| formula | space group | system | method | remark | result |
|---|---|---|---|---|---|
| LiH2C5O4 | P-1, no. 2 | conduction-band electrons | r2SCAN+SOC | The electrons are so heavy that they may hop rather than move in bands, which the calculation assumes | Seebeck coefficient α for a doping density of 1e+18/cm³ at 600 K -755 uV/K; Seebeck coefficient α for a doping density of 1e+19/cm³ at 600 K -556 uV/K; Seebeck coefficient α for a doping density of 1e+20/cm³ at 600 K -357 uV/K; Seebeck coefficient α for a doping density of 1e+21/cm³ at 600 K -151 uV/K |
| Cd2K2O3 | P2_1/c, no. 14 | conduction-band electrons | r2SCAN+SOC | - | Seebeck coefficient α for a doping density of 1e+18/cm³ at 600 K -409 uV/K; Seebeck coefficient α for a doping density of 1e+19/cm³ at 600 K -219 uV/K; Seebeck coefficient α for a doping density of 1e+20/cm³ at 600 K -77 uV/K |
| Mo2ZnO7 | P2_1, no. 4 | conduction-band electrons | r2SCAN+SOC | - | Seebeck coefficient α for a doping density of 1e+18/cm³ at 600 K -791 uV/K; Seebeck coefficient α for a doping density of 1e+19/cm³ at 600 K -592 uV/K; Seebeck coefficient α for a doping density of 1e+20/cm³ at 600 K -394 uV/K; Seebeck coefficient α for a doping density of 1e+21/cm³ at 600 K -195 uV/K |
| Ga2Ge2O7 | P2_1/c, no. 14 | p-type carriers | HSE06+SOC | - | Seebeck coefficient α for a doping density of 1e+18/cm³ at 600 K 833 uV/K; Seebeck coefficient α for a doping density of 1e+19/cm³ at 600 K 635 uV/K; Seebeck coefficient α for a doping density of 1e+20/cm³ at 600 K 437 uV/K; Seebeck coefficient α for a doping density of 1e+21/cm³ at 600 K 238 uV/K |
| RbC8 | Fddd | electrons | r2SCAN+SOC | The undoped crystal's own electrons and holes change the coefficient by 10 μV/K or more up to 10²⁰ per cm³ at 300 K, up to 10²⁰ at 600 K and up to 10²¹ at 900 K, and the second set's often at heavier doping and lower temperature too. Those values hang on the overlap, and on giving electrons and holes the same relaxation time. r2SCAN can close a real gap. HSE06 gives these bands no gap | Seebeck coefficient α for a doping density of 1e+18/cm³ at 600 K -14 uV/K; Seebeck coefficient α for a doping density of 1e+19/cm³ at 600 K -14 uV/K; Seebeck coefficient α for a doping density of 1e+20/cm³ at 600 K -13 uV/K; Seebeck coefficient α for a doping density of 1e+21/cm³ at 600 K -12 uV/K |
| Hg2As3Br | C2/c | electrons | HSE06+SOC | - | Seebeck coefficient α for a doping density of 1e+18/cm³ at 600 K -543 uV/K; Seebeck coefficient α for a doping density of 1e+19/cm³ at 600 K -348 uV/K; Seebeck coefficient α for a doping density of 1e+20/cm³ at 600 K -172 uV/K; Seebeck coefficient α for a doping density of 1e+21/cm³ at 600 K -51 uV/K |
| Ca2Ga2SiO8H2 | I-42m, no. 121 | conduction-band electrons | r2SCAN+SOC | - | Seebeck coefficient α for a doping density of 1e+18/cm³ at 600 K -484 uV/K; Seebeck coefficient α for a doping density of 1e+19/cm³ at 600 K -289 uV/K; Seebeck coefficient α for a doping density of 1e+20/cm³ at 600 K -118 uV/K |
| Ruddlesden–Popper Cs2SnI2Cl2 | I4/mmm | holes | r2SCAN+SOC | - | Seebeck coefficient α for a doping density of 1e+18/cm³ at 600 K 489 uV/K; Seebeck coefficient α for a doping density of 1e+19/cm³ at 600 K 291 uV/K; Seebeck coefficient α for a doping density of 1e+20/cm³ at 600 K 102 uV/K |
| ZnGeN2 | P2_1/c, no. 14 | conduction-band electrons | r2SCAN+SOC | - | Seebeck coefficient α for a doping density of 1e+18/cm³ at 600 K -381 uV/K; Seebeck coefficient α for a doping density of 1e+19/cm³ at 600 K -194 uV/K; Seebeck coefficient α for a doping density of 1e+20/cm³ at 600 K -62 uV/K |
| Cu2CaO4 | I4_1/a, no. 88 | p-type carriers | r2SCAN+SOC | The undoped crystal's own electrons and holes change the coefficient by 10 μV/K or more up to 10¹⁸ per cm³ at 600 K and up to 10¹⁹ at 900 K, and the second set's often at heavier doping and lower temperature too. Those values, of which some even have their sign reversed, hang on the gap, and on giving electrons and holes the same relaxation time. r2SCAN usually makes a gap too narrow; The holes are so heavy that they may hop rather than move in bands, which the calculation assumes | Seebeck coefficient α for a doping density of 1e+18/cm³ at 600 K 778 uV/K; Seebeck coefficient α for a doping density of 1e+19/cm³ at 600 K 644 uV/K; Seebeck coefficient α for a doping density of 1e+20/cm³ at 600 K 446 uV/K; Seebeck coefficient α for a doping density of 1e+21/cm³ at 600 K 246 uV/K |
| MgHg3S4 | P-43m | electrons | HSE06+SOC | - | Seebeck coefficient α for a doping density of 1e+18/cm³ at 600 K -334 uV/K; Seebeck coefficient α for a doping density of 1e+19/cm³ at 600 K -155 uV/K; Seebeck coefficient α for a doping density of 1e+20/cm³ at 600 K -49 uV/K |
| rock-salt PbTe | Fm-3m | electrons | r2SCAN+SOC | The undoped crystal's own electrons and holes change the coefficient by 10 μV/K or more up to 10¹⁸ per cm³ at 300 K, up to 10¹⁹ at 600 K and up to 10¹⁹ at 900 K, and the second set's often at heavier doping and lower temperature too. Those values hang on the gap, and on giving electrons and holes the same relaxation time. r2SCAN usually makes a gap too narrow. HSE06 gives these bands a gap of 0.19 eV | Seebeck coefficient α for a doping density of 1e+18/cm³ at 600 K -51 uV/K; Seebeck coefficient α for a doping density of 1e+19/cm³ at 600 K -150 uV/K; Seebeck coefficient α for a doping density of 1e+20/cm³ at 600 K -87 uV/K |
| Ga2SiTe | I-42d, no. 122 | p-type carriers | HSE06+SOC | - | Seebeck coefficient α for a doping density of 1e+18/cm³ at 600 K 522 uV/K; Seebeck coefficient α for a doping density of 1e+19/cm³ at 600 K 330 uV/K; Seebeck coefficient α for a doping density of 1e+20/cm³ at 600 K 166 uV/K; Seebeck coefficient α for a doping density of 1e+21/cm³ at 600 K 67 uV/K |
| Sc2SrO4 | Fd-3m, no. 227 | p-type carriers | HSE06+SOC | - | Seebeck coefficient α for a doping density of 1e+18/cm³ at 600 K 799 uV/K; Seebeck coefficient α for a doping density of 1e+19/cm³ at 600 K 601 uV/K; Seebeck coefficient α for a doping density of 1e+20/cm³ at 600 K 403 uV/K; Seebeck coefficient α for a doping density of 1e+21/cm³ at 600 K 208 uV/K |
| Sn4Zn2Li3 | P6_3/mmc, no. 194 | p-type carriers | HSE06+SOC | - | Seebeck coefficient α for a doping density of 1e+18/cm³ at 600 K 13 uV/K; Seebeck coefficient α for a doping density of 1e+19/cm³ at 600 K 13 uV/K; Seebeck coefficient α for a doping density of 1e+20/cm³ at 600 K 13 uV/K; Seebeck coefficient α for a doping density of 1e+21/cm³ at 600 K 18 uV/K |
| CaO2 | C2/c, no. 15 | conduction-band electrons | HSE06+SOC | - | Seebeck coefficient α for a doping density of 1e+18/cm³ at 600 K -731 uV/K; Seebeck coefficient α for a doping density of 1e+19/cm³ at 600 K -533 uV/K; Seebeck coefficient α for a doping density of 1e+20/cm³ at 600 K -337 uV/K; Seebeck coefficient α for a doping density of 1e+21/cm³ at 600 K -153 uV/K |
| SnY2F8 | C2/m, no. 12 | p-type carriers | r2SCAN+SOC | - | Seebeck coefficient α for a doping density of 1e+18/cm³ at 600 K 720 uV/K; Seebeck coefficient α for a doping density of 1e+19/cm³ at 600 K 521 uV/K; Seebeck coefficient α for a doping density of 1e+20/cm³ at 600 K 323 uV/K; Seebeck coefficient α for a doping density of 1e+21/cm³ at 600 K 130 uV/K |
| HgAgPS4 | Pc, no. 7 | conduction-band electrons | HSE06+SOC | - | Seebeck coefficient α for a doping density of 1e+18/cm³ at 600 K -438 uV/K; Seebeck coefficient α for a doping density of 1e+19/cm³ at 600 K -245 uV/K; Seebeck coefficient α for a doping density of 1e+20/cm³ at 600 K -94 uV/K; Seebeck coefficient α for a doping density of 1e+21/cm³ at 600 K -59 uV/K |
| Ca3Te2S | P-3m1, no. 164 | conduction-band electrons | HSE06+SOC | - | Seebeck coefficient α for a doping density of 1e+18/cm³ at 600 K -576 uV/K; Seebeck coefficient α for a doping density of 1e+19/cm³ at 600 K -378 uV/K; Seebeck coefficient α for a doping density of 1e+20/cm³ at 600 K -190 uV/K; Seebeck coefficient α for a doping density of 1e+21/cm³ at 600 K -58 uV/K |
| CuBC4N4 | P-43m, no. 215 | p-type carriers | HSE06+SOC | The holes are so heavy that they may hop rather than move in bands, which the calculation assumes | Seebeck coefficient α for a doping density of 1e+18/cm³ at 600 K 864 uV/K; Seebeck coefficient α for a doping density of 1e+19/cm³ at 600 K 665 uV/K; Seebeck coefficient α for a doping density of 1e+20/cm³ at 600 K 467 uV/K; Seebeck coefficient α for a doping density of 1e+21/cm³ at 600 K 269 uV/K |
| GeSb2Se4 | R-3m, no. 166 | p-type carriers | HSE06+SOC | - | Seebeck coefficient α for a doping density of 1e+18/cm³ at 600 K 311 uV/K; Seebeck coefficient α for a doping density of 1e+19/cm³ at 600 K 260 uV/K; Seebeck coefficient α for a doping density of 1e+20/cm³ at 600 K 173 uV/K; Seebeck coefficient α for a doping density of 1e+21/cm³ at 600 K 73 uV/K |
| Mo2MgO7 | P2_1/c, no. 14 | conduction-band electrons | HSE06+SOC | - | Seebeck coefficient α for a doping density of 1e+18/cm³ at 600 K -762 uV/K; Seebeck coefficient α for a doping density of 1e+19/cm³ at 600 K -563 uV/K; Seebeck coefficient α for a doping density of 1e+20/cm³ at 600 K -365 uV/K; Seebeck coefficient α for a doping density of 1e+21/cm³ at 600 K -169 uV/K |
| monoclinic SnCu2S3 | - | conduction-band electrons | HSE06+SOC | - | Seebeck coefficient α for a doping density of 1e+18/cm³ at 600 K -323 uV/K; Seebeck coefficient α for a doping density of 1e+19/cm³ at 600 K -155 uV/K; Seebeck coefficient α for a doping density of 1e+20/cm³ at 600 K -63 uV/K |
| MgHfO3 | R-3 | electrons | HSE06+SOC | - | Seebeck coefficient α for a doping density of 1e+18/cm³ at 600 K -820 uV/K; Seebeck coefficient α for a doping density of 1e+19/cm³ at 600 K -622 uV/K; Seebeck coefficient α for a doping density of 1e+20/cm³ at 600 K -423 uV/K; Seebeck coefficient α for a doping density of 1e+21/cm³ at 600 K -223 uV/K |